DFT results

compound; theory; result
SiC (110) (F-43m)/cubic C (110) junction; r2SCAN+rVV10; shortest nearest-neighbour distance across the interface 1.56 angstrom
Fm-3m Ag(111) on P4/mbm KAlF4(001); r2SCAN+rVV10; "shortest nearest-neighbour distance across the interface 3.29 angstrom; interface dipole (ID) 0.656 eV"
bcc Nb (110)/palmierite-type Ba3P2O8 (0001) junction; r2SCAN+rVV10; "shortest nearest-neighbour distance across the interface 2.07 angstrom; interface dipole (ID) 3.50 eV"
hexagonal Cd (10-11)/rock-salt CdO (100) junction; r2SCAN+rVV10; "shortest nearest-neighbour distance across the interface 2.27 angstrom; interface dipole (ID) 0.135 eV"
P63/mmc Ti2GaC(0001) on F-43m BN(100), fit 2; r2SCAN+rVV10; "shortest nearest-neighbour distance across the interface 1.94 angstrom; interface dipole (ID) -2.03 eV"
orthorhombic ZrSi (001)/pyrochlore Lu2Sn2O7 (110) junction; r2SCAN+rVV10; "shortest nearest-neighbour distance across the interface 2.01 angstrom; interface dipole (ID) 0.61 eV"
cubic PrB6 (111)/β-TeO3 (0001) junction; r2SCAN+rVV10; "shortest nearest-neighbour distance across the interface 1.46 angstrom; interface dipole (ID) -4.10 eV"
tetragonal Ba2SnO4 (001)/cubic Si (100) junction; r2SCAN+rVV10; "shortest nearest-neighbour distance across the interface 1.65 angstrom; interface dipole (ID) -3.24 eV"
monoclinic Pd5B2 (11-1)/tetragonal BaTiO3 (100) junction; r2SCAN+rVV10; "shortest nearest-neighbour distance across the interface 2.17 angstrom; interface dipole (ID) 0.22 eV"
C2/c Ta6S(001) on P42/mnm MgF2(101); r2SCAN+rVV10; "shortest nearest-neighbour distance across the interface 2.07 angstrom; interface dipole (ID) 0.33 eV"
P63/mmc Ta4AlC3(0001) on R-3c Cr2O3(0001); r2SCAN+rVV10; "shortest nearest-neighbour distance across the interface 1.79 angstrom; interface dipole (ID) 1.64 eV"
tetragonal TiH2 (101)/orthorhombic MgSiN2 (010) junction; r2SCAN+rVV10; "shortest nearest-neighbour distance across the interface 1.90 angstrom; interface dipole (ID) 0.376 eV"
orthorhombic CaAg (001)/monoclinic LaTaO4 (100) junction; r2SCAN+rVV10; "shortest nearest-neighbour distance across the interface 2.29 angstrom; interface dipole (ID) 0.858 eV"
orthorhombic TiSi (001)/trigonal Li2ZrF6 (10-11) junction; r2SCAN+rVV10; "shortest nearest-neighbour distance across the interface 2.04 angstrom; interface dipole (ID) 0.42 eV"
CsCl-type YbIn (111)/corundum-type Mg4Nb2O9 (0001) junction; r2SCAN+rVV10; "shortest nearest-neighbour distance across the interface 2.40 angstrom; interface dipole (ID) 0.93 eV"
orthorhombic Si2N2O (100)/rhombohedral MgB9N (0001) junction; r2SCAN+rVV10; shortest nearest-neighbour distance across the interface 1.49 angstrom
hexagonal Mg (0001)/tetragonal La2O2Te (101) junction, fit 4; r2SCAN+rVV10; "shortest nearest-neighbour distance across the interface 2.00 angstrom; interface dipole (ID) 2.06 eV"
hexagonal AuSn (10-10)/hexagonal InGaO3 (0001) junction; r2SCAN+rVV10; "shortest nearest-neighbour distance across the interface 2.07 angstrom; interface dipole (ID) -0.16 eV"
C2 Ni5Ge3(100) on Fm-3m Mg2Ge(110); r2SCAN+rVV10; "shortest nearest-neighbour distance across the interface 2.31 angstrom; interface dipole (ID) 0.982 eV"
cubic LaS (100)/cubic MgAl2O4 (100) junction; r2SCAN+rVV10; shortest nearest-neighbour distance across the interface 2.38 angstrom
tetragonal Mo5Si3 (100)/orthorhombic Sr2Si (100) junction; r2SCAN+rVV10; "shortest nearest-neighbour distance across the interface 2.52 angstrom; interface dipole (ID) 2.16 eV"
P63/mmc NiAs(10-10) on P3121 GeO2(10-11); r2SCAN+rVV10; shortest nearest-neighbour distance across the interface 1.83 angstrom
hexagonal Cr2AlC (0001)/cubic In2O3 (100) junction; r2SCAN+rVV10; shortest nearest-neighbour distance across the interface 1.88 angstrom
tetragonal NbP (001)/cubic GaP (100) junction; r2SCAN+rVV10; shortest nearest-neighbour distance across the interface 2.37 angstrom